DFT results

compound & symmetry & theory & result \\
\hline
Ca4AlSi3 & #2 & r2SCAN meta-GGA & unit cell volume 398.1 Å³; number of formula units Z 2 \\
Sr3Zn4Ge4 & Immm & r2SCAN meta-GGA & unit cell volume (22 atoms) 491.9 Å³ \\
AcCl2F & #194 & rev-vdW-DF2 & unit cell volume (Z = 2) 201.4 Å³ \\
SrNi2As2 & #139 & DFT (PBEsol) & unit cell volume (10 atoms) 171.3 Å³ \\
MgInGa14 & #38 & r2SCAN meta-GGA & unit cell volume 603.5 Å³; number of formula units Z 2; volume per atom 18.86 Å³ \\
TbOF & Cmme & N12 & unit cell volume (Z = 4) 142.1 Å³ \\
Hf2Mn3Ge & #194 & SevenNet-0 (machine-learned potential) & unit cell volume (12 atoms) 178.0 Å³ \\
Cs3K2AuP2 & #166 & DFT (PBEsol) & unit cell volume (hexagonal axes) 802.2 Å³; number of formula units Z 3 \\